Simulation summary

According to HSE06, ZrTiC (Pmmn) (remark: doubtful: it includes the strain energy of another functional's geometry) has an enthalpy of formation of -0.73 eV atom⁻¹.